## KAlTe2 (Cccm)
SevenNet-l3i5+D3(BJ) (machine-learned potential) results
volume of the conventional unit cell (Z = 4): 551.6 Å³
volume per atom: 34.47 Å³

## palladosilicide (Pd2Si)
r2SCAN meta-GGA results
volume of the conventional unit cell: 126.9 Å³
number of atoms in the cell: 9